DFT results

C$_7$H$_6$N$_2$O$_2$S [Pna2$_1$] / r2SCAN+rVV10 shifted to the HSE06 gap / calculated blueshift of the absorption onset from the bandgap: 0.23 eV / optical absorption edge at 10 μm⁻¹ (direct transitions only): 3.02 eV / direct contribution to the absorption coefficient at 589 nm: 0.00 per μm / theoretical maximum power conversion efficiency of a 0.5 μm thick solar cell from direct absorption: 9.0 %
defect chalcopyrite cadmium indium telluride / r2SCAN shifted to the HSE06 gap + spin-orbit coupling / calculated blueshift of the absorption onset from the bandgap: 0.13 eV / optical absorption edge at 10 μm⁻¹ (direct transitions only): 2.35 eV / direct contribution to the absorption coefficient at 589 nm: 5.7 per μm / theoretical maximum power conversion efficiency of a 0.5 μm thick solar cell from direct absorption: 28.9 %
Fr$_2$GeP$_2$ [Ibam] / r2SCAN+rVV10 shifted to the HSE06 gap / calculated blueshift of the absorption onset from the bandgap: 0.51 eV / optical absorption edge at 10 μm⁻¹ (direct transitions only): 2.63 eV / direct contribution to the absorption coefficient at 589 nm: 0.00 per μm / theoretical maximum power conversion efficiency of a 0.5 μm thick solar cell from direct absorption: 12.8 %
Sc2CF2 [P-3m1] / r2SCAN+rVV10 shifted to the HSE06 gap / calculated blueshift of the absorption onset from the bandgap: 0.53 eV / optical absorption edge at 10 μm⁻¹ (direct transitions only): 2.44 eV / direct contribution to the absorption coefficient at 589 nm: 0.00 per μm / theoretical maximum power conversion efficiency of a 0.5 μm thick solar cell from direct absorption: 10.9 %
Ge4TeSe3 [R3m] / r2SCAN+rVV10 shifted to the HSE06 gap / calculated blueshift of the absorption onset from the bandgap: 0.12 eV / optical absorption edge at 10 μm⁻¹ (direct transitions only): 1.10 eV / direct contribution to the absorption coefficient at 589 nm: 71 per μm / theoretical maximum power conversion efficiency of a 0.5 μm thick solar cell from direct absorption: 7.5 %
ZnInGaTe$_2$S$_2$ [P1] / r2SCAN+rVV10 shifted to the HSE06 gap / calculated blueshift of the absorption onset from the bandgap: 0.18 eV / optical absorption edge at 10 μm⁻¹ (direct transitions only): 2.83 eV / direct contribution to the absorption coefficient at 589 nm: 0.00 per μm / theoretical maximum power conversion efficiency of a 0.5 μm thick solar cell from direct absorption: 16.3 %
K$_2$Tl$_3$NpS$_6$ [C2/m] / r2SCAN+rVV10 shifted to the HSE06 gap / calculated blueshift of the absorption onset from the bandgap: 0.47 eV / optical absorption edge at 10 μm⁻¹ (direct transitions only): 2.26 eV / direct contribution to the absorption coefficient at 589 nm: 0.47 per μm / theoretical maximum power conversion efficiency of a 0.5 μm thick solar cell from direct absorption: 17.4 %
Ca7MnN6 [Pbcn] / r2SCAN shifted to the HSE06 gap / calculated blueshift of the absorption onset from the bandgap: 0.01 eV / optical absorption edge at 10 μm⁻¹ (direct transitions only): 1.47 eV / direct contribution to the absorption coefficient at 589 nm: 8.9 per μm / theoretical maximum power conversion efficiency of a 0.5 μm thick solar cell from direct absorption: 32.4 %
Bi2CuS3 [P-1] / r2SCAN+rVV10 shifted to the HSE06 gap / calculated blueshift of the absorption onset from the bandgap: 0.60 eV / optical absorption edge at 10 μm⁻¹ (direct transitions only): 1.56 eV / direct contribution to the absorption coefficient at 589 nm: 22 per μm / theoretical maximum power conversion efficiency of a 0.5 μm thick solar cell from direct absorption: 13.9 %
CaCu$_2$O$_4$ [I4$_1$/a] / r2SCAN shifted to the HSE06 gap / calculated blueshift of the absorption onset from the bandgap: 0.20 eV / optical absorption edge at 10 μm⁻¹ (direct transitions only): 2.75 eV / direct contribution to the absorption coefficient at 589 nm: 0.00 per μm / theoretical maximum power conversion efficiency of a 0.5 μm thick solar cell from direct absorption: 12.5 %
magnesium indium telluride (MgIn$_2$Te$_4$) [I-4] / r2SCAN+rVV10 shifted to the HSE06 gap / calculated blueshift of the absorption onset from the bandgap: 0.04 eV / optical absorption edge at 10 μm⁻¹ (direct transitions only): 2.64 eV / direct contribution to the absorption coefficient at 589 nm: 1.7 per μm / theoretical maximum power conversion efficiency of a 0.5 μm thick solar cell from direct absorption: 20.8 %
scheelite-type RbOsO₄ / r2SCAN shifted to the HSE06 gap / calculated blueshift of the absorption onset from the bandgap: 0.14 eV / optical absorption edge at 10 μm⁻¹ (direct transitions only): 2.52 eV / direct contribution to the absorption coefficient at 589 nm: 0.030 per μm / theoretical maximum power conversion efficiency of a 0.5 μm thick solar cell from direct absorption: 8.0 %